Computed values

[AM05] CaCu2In (space group P4/mmm): average DOS within approximately ±0.2 eV of the Fermi level = 0.406 states/eV per atom, average Fermi velocity = 7.423 10⁵ m/s
[SCAN] Ge4Si3C (space group Pm), -2.4% (100) biaxial strain: average DOS within approximately ±0.2 eV of the Fermi level = 0.120 states/eV per atom
[LDA] PdTa (space group P4/nmm): average DOS within approximately ±0.2 eV of the Fermi level = 0.555 states/eV per atom, average Fermi velocity = 4.527 10⁵ m/s
[r2SCAN] Au2SbSe (space group R-3m): average DOS within approximately ±0.2 eV of the Fermi level = 0.391 states/eV per atom, average Fermi velocity = 8.591 10⁵ m/s
[LDA] TaNb2CN2 (space group P3m1), on the lattice of TaW2CN2: average DOS within approximately ±0.2 eV of the Fermi level = 0.378 states/eV per atom
[PBEsol] Lu6Al2O (space group Fm-3m): average DOS within approximately ±0.2 eV of the Fermi level = 0.778 states/eV per atom
[PBEsol] Bi5Ta3In (space group P6/mmm) (remark: doubtful): average DOS within approximately ±0.2 eV of the Fermi level = 0.535 states/eV per atom
[PBEsol] InBa3O (space group Pm-3m): average DOS within approximately ±0.2 eV of the Fermi level = 0.947 states/eV per atom, G_H = 18.54 GPa, VRH-averaged elastic modulus E = 47.60 GPa, elastic constant C11 = 58.10 GPa, elastic constant C12 = 25.98 GPa, elastic constant C44 = 20.41 GPa
[rVV10] WVSe3Te (space group P3m1), constrained to the TaWSe3Te lattice: average DOS within approximately ±0.2 eV of the Fermi level = 0.183 states/eV per atom, spin polarization around the Fermi energy = -56.81 %, highest spin moment of any atom = 0.896 μ_B
[r2SCAN] aluminum diboride (space group P6/mmm), +0.5% [0001] uniaxial strain: average DOS within approximately ±0.2 eV of the Fermi level = 0.117 states/eV per atom, E_strain = 0.351 meV/atom, σ (uniaxial, tension positive) = 2.116 GPa
[BLYP] dicobalt nitride (space group Pnnm): average DOS within approximately ±0.2 eV of the Fermi level = 0.848 states/eV per atom
[MS-B86bl] MoTaAsP (space group Imm2), +0.75% [100] uniaxial strain: average DOS within approximately ±0.2 eV of the Fermi level = 0.374 states/eV per atom, average Fermi velocity = 4.907 10⁵ m/s
[PBEsol] GaNb4C2P (space group P-6m2), pressurized to 3 GPa: average DOS within approximately ±0.2 eV of the Fermi level = 0.366 states/eV per atom
[WC] Rh4ZrHf (space group F-43m): average DOS within approximately ±0.2 eV of the Fermi level = 1.038 states/eV per atom
[r2SCAN] MgPd5Al4 (space group P4/mmm), -3% biaxial strain in the (100) plane, other dimensions held: average DOS within approximately ±0.2 eV of the Fermi level = 0.312 states/eV per atom, mean biaxial stress (tension positive) = -11.00 GPa
[r2SCAN] Ge3C2(110) surface (space group Imm2), t_film = 4.9 Å: average DOS within approximately ±0.2 eV of the Fermi level = 0.237 states/eV per atom